{"compound": "BrILi₂", "space_group": "P4/mmm", "method": "DFT-LDA", "theoretical band gap [eV]": 4.29}
{"compound": "AgAu₃O₄", "space_group": "C2/m", "method": "HSE06 hybrid DFT", "theoretical band gap [eV]": 1.28}
{"compound": "O₄SiZn₂-II", "method": "DFT (PBE)", "bulk modulus [GPa]": 133}
{"compound": "LaNi2Si2", "space_group": "I4/mmm", "method": "DFT (PBEsol)", "density of states within about 0.2 eV of the Fermi level [states/eV per atom]": 0.764, "Drude plasma energy (mean over directions) [eV]": 4.581, "Drude plasma energy (in the basal plane) [eV]": 4.236, "Drude plasma energy (along c) [eV]": 5.204, "resistivity times mean free path, ρλ (mean over directions) [10⁻¹⁶ Ω m²]": 11.30, "resistivity times mean free path, ρλ (in the basal plane) [10⁻¹⁶ Ω m²]": 12.13}
{"compound": "CMgN₂Ti₂", "space_group": "P3̄m1", "method": "r2SCAN+rVV10", "formation energy [eV per atom]": -1.40}
{"compound": "COTi₂", "space_group": "R3̄m", "method": "DFT (PBEsol)", "volume [Å³ per atom]": 9.8}
{"compound": "Cu₄KP₂", "space_group": "P6₃/mmc", "method": "r2SCAN+rVV10, from the Fermi surface", "mean plasma frequency [eV]": 4.12}
{"compound": "Ba3N4", "space_group": "Immm", "method": "r2SCAN+rVV10", "width of the clear window above the lowest plasmon [eV]": 0.00, "width of the hyperbolic range of photon energy [eV]": 0.22, "chroma C*": 25, "lightness L*": 56, "redness a*": -3, "yellowness b*": 25}
{"compound": "GdGeNb₄", "space_group": "Cmcm", "method": "r2SCAN meta-GGA", "density [g/cm³]": 8.45, "energy above competing phases [meV/atom]": 64, "cohesive energy [eV/atom]": 5.91, "states at Fermi level [per eV per atom]": 0.79}
{"compound": "C₂SiTi", "space_group": "P4̄m2", "system": "+2% isotropic strain within the (110) plane", "method": "PET-OMat-S (machine-learned potential)", "energy relative to the unstrained cell [meV/atom]": 5.420, "mean in-plane stress, positive in tension [GPa]": 3.440}
{"compound": "WNiP2", "space_group": "P63/mmc", "method": "DFT (PBE)", "formation energy [eV per atom]": -0.49}
{"compound": "Al₂Ir", "space_group": "P4/mmm", "method": "DFT (PBEsol)", "density of states within about 0.4 eV of the Fermi level [states/eV per atom]": 0.324, "shear modulus (Hill average) [GPa]": 77.72, "Young's modulus (Hill average) [GPa]": 199.8, "highest zone-centre vibration of the computed cell [cm⁻¹]": 395.6, "Poisson's ratio (Hill average)": 0.286, "longitudinal speed of sound in a polycrystal [km/s]": 5.664}